Simulation summary

- orthorhombic Mg2SnO4 (Cmc21, orthorhombic): r2SCAN0 cell volume 291.8 Å³, number of atoms in the cell 28
- scheelite-type RbIO4: PBE0 cell volume 475.2 Å³, number of atoms in the cell 24
- orthorhombic Mn2CoCu3Ni2 (Fmmm, orthorhombic): PET-OMat-S (machine-learned potential) cell volume 376.7 Å³, number of formula units Z 4, volume per atom 11.77 Å³
- Zn2SnGeW2O12 (P-3): PBEsol cell volume 192.0 Å³, number of atoms in the cell 18